Simulation summary

Within r2SCAN meta-GGA, SrS2 (Immm) is found to have a cell volume of 160.7 Å³ and a number of atoms in the cell of 6.

TaRh (P4/mmm) was studied in DFT (PBEsol), where its cell volume equals 30.74 Å³ and its number of formula units Z equals 1.

Cu3Sn2Bi (P6_3/mmc) was studied in DFT (PBEsol), where its cell volume (12 atoms) equals 230.2 Å³.

Co9Cu5 (P3m1) was studied in EAM (force field), where its cell volume (14 atoms) equals 159.4 Å³.